Computed values

orthorhombic K2BeF4 (space group Pnma) by r2SCAN meta-GGA => magnetic moment per formula unit 0.00 μB
Ta2H (space group Cm) by rev-vdW-DF2 => net moment 0.00 μB/formula unit